First-principles data

crystal, symmetry, method, magnetisation [T], spin polarisation at Fermi level [%], experimental value
Heusler Co2NbAl, Fm-3m, DFT (r2SCAN), 0.45, 100, saturation moment per atom = 0.338 μB (L2_1)